Computed values

When RbLiMg3O4 [Cm] is calculated with HISS, the ΘD (elastic) is 558.3 K.
When LaCuZn2 [R3m] is calculated with PBEsol, the ΘD (elastic) is 233.1 K.
When BaNiPb2 [Cmcm] is calculated with r²SCAN, the ΘD (elastic) is 177.5 K.
We ran PET-OMat-S (machine-learned potential) on TiCuB [Cmcm] and found that its ΘD (elastic) is 681.4 K.
We ran PET-OMat-S (machine-learned potential) on HfScAl3 [C2] and found that its ΘD (elastic) is 400.0 K.
We ran PBEsol on Nb2Au [Fmmm] and found that its ΘD (elastic) is 286.0 K.
When BaLiBi [P63/mmc] is calculated with WC, the ΘD (elastic) is 204.0 K.
We ran PET-OMAD-S (machine-learned potential) on HfTiC [R3m] (1/1 superlattice) and found that its ΘD (elastic) is 370.8 K.